Task: estimate the an independent-particle absorption spectrum (r2SCAN, shifted to HSE06's gap) result for LuUO4 (P4/mbm) (gap: HSE06, wavelength: 589, thickness: 500).
Answer: Abbe number 16.5

Task: estimate the an independent-particle absorption spectrum (r2SCAN+rVV10, shifted to HSE06's gap) result for gallium arsenate (GaAsO₄) (P4̄2₁m) (gap: HSE06, wavelength: 589, thickness: 500).
Answer: Abbe number 32.7